formula & space group & method & remark & result \\
\hline
SiBrCl & Cc & r2SCAN+rVV10 shifted to the HSE06 gap & - & calculated onset above band gap 0.00 eV; onset of direct absorption at 10 per μm 2.87 eV; direct absorption at 589 nm 0.00 per μm; efficiency of an ideal solar cell 0.5 μm thick by direct absorption 8.4 % \\
Ga5As3Se3 & Pmm2 & r2SCAN+rVV10 shifted to the HSE06 gap & - & calculated onset above band gap 0.52 eV; onset of direct absorption at 10 per μm 2.98 eV; direct absorption at 589 nm 2.1 per μm; efficiency of an ideal solar cell 0.5 μm thick by direct absorption 19.3 % \\
BaCdGeSe4 & Ama2 & r2SCAN+rVV10 shifted to the HSE06 gap & - & calculated onset above band gap 0.59 eV; onset of direct absorption at 10 per μm 3.45 eV; direct absorption at 589 nm 0.00 per μm; efficiency of an ideal solar cell 0.5 μm thick by direct absorption 4.4 % \\
CsCuF5 & Immm & r2SCAN shifted to the HSE06 gap & - & calculated onset above band gap 0.10 eV; onset of direct absorption at 10 per μm 2.60 eV; direct absorption at 589 nm 0.00 per μm; efficiency of an ideal solar cell 0.5 μm thick by direct absorption 10.2 % \\
Na2Ag3OsO6 & C2/m & r2SCAN shifted to the HSE06 gap & - & calculated onset above band gap 0.19 eV; onset of direct absorption at 10 per μm 1.48 eV; direct absorption at 589 nm 28 per μm; efficiency of an ideal solar cell 0.5 μm thick by direct absorption 27.0 % \\
K4VS4 & P42/nmc & r2SCAN+rVV10 shifted to the HSE06 gap & - & calculated onset above band gap 0.06 eV; onset of direct absorption at 10 per μm 2.86 eV; direct absorption at 589 nm 1.6 per μm; efficiency of an ideal solar cell 0.5 μm thick by direct absorption 9.2 % \\
Sr2Te2S5 & P-1 & r2SCAN+rVV10 shifted to the HSE06 gap & - & calculated onset above band gap 0.30 eV; onset of direct absorption at 10 per μm 1.61 eV; efficiency of an ideal solar cell 0.5 μm thick by direct absorption 24.0 % \\
CrTiV2O10 & P-4m2 & r2SCAN+rVV10 shifted to the HSE06 gap & - & calculated onset above band gap 0.29 eV; onset of direct absorption at 10 per μm 3.45 eV; direct absorption at 589 nm 0.00 per μm; efficiency of an ideal solar cell 0.5 μm thick by direct absorption 5.9 % \\
Gd4Cr4O11 & P1 & r2SCAN+U shifted to the HSE06 gap & - & calculated onset above band gap 0.02 eV; onset of direct absorption at 10 per μm 2.75 eV; direct absorption at 589 nm 0.00 per μm; efficiency of an ideal solar cell 0.5 μm thick by direct absorption 10.0 % \\
K2HgF6 & P-3m1 & r2SCAN shifted to the HSE06 gap & - & calculated onset above band gap 0.09 eV; onset of direct absorption at 10 per μm 2.64 eV; direct absorption at 589 nm 0.00 per μm; efficiency of an ideal solar cell 0.5 μm thick by direct absorption 10.4 % \\
BaGeSe3 & Cmce & r2SCAN+rVV10 shifted to the HSE06 gap & - & calculated onset above band gap 0.21 eV; onset of direct absorption at 10 per μm 2.21 eV; efficiency of an ideal solar cell 0.5 μm thick by direct absorption 21.9 % \\
Na3Sm2SbTe6 & C2/m & r2SCAN+rVV10 shifted to the HSE06 gap & 4f levels left out & calculated onset above band gap 0.15 eV; onset of direct absorption at 10 per μm 2.42 eV; direct absorption at 589 nm 0.00 per μm; efficiency of an ideal solar cell 0.5 μm thick by direct absorption 14.2 % \\
Sr3Co2RhO9 & C2 & r2SCAN+U shifted to the HSE06 gap & - & calculated onset above band gap 0.11 eV; onset of direct absorption at 10 per μm 1.43 eV; direct absorption at 589 nm 37 per μm; efficiency of an ideal solar cell 0.5 μm thick by direct absorption 26.3 % \\
Na3RhTi2S6 & C2/m & r2SCAN shifted to the HSE06 gap & - & calculated onset above band gap 0.03 eV; onset of direct absorption at 10 per μm 1.15 eV; efficiency of an ideal solar cell 0.5 μm thick by direct absorption 29.4 % \\
Rb2KPdO2 & Pnnm & r2SCAN+rVV10 shifted to the HSE06 gap & - & calculated onset above band gap 0.06 eV; onset of direct absorption at 10 per μm 1.93 eV; direct absorption at 589 nm 0.00 per μm; efficiency of an ideal solar cell 0.5 μm thick by direct absorption 10.2 % \\
BaMnSe3 & C2/c & r2SCAN+rVV10 shifted to the HSE06 gap & - & calculated onset above band gap 0.04 eV; onset of direct absorption at 10 per μm 0.98 eV; direct absorption at 589 nm 48 per μm; efficiency of an ideal solar cell 0.5 μm thick by direct absorption 1.0 % \\